Al2TeS4 (P-1) was studied in r2SCAN+rVV10, where its unit cell volume (14 atoms) equals 333.1 Å³.
TlBaAsO4 (P212121) was studied in HSEsol, where its unit cell volume (28 atoms) equals 475.2 Å³ and its volume per atom equals 16.97 Å³.
Within PET-OMat-S (machine-learned potential), ordered Ga0.5In0.5S (R3m) is found to have a unit cell volume (hexagonal axes) of 266.4 Å³ and a number of atoms in the cell of 12.
3C-carborundum (F-43m) was studied in PET-MAD-S 1.6 (machine-learned potential), where its unit cell volume equals 82.74 Å³ and its number of formula units Z equals 4.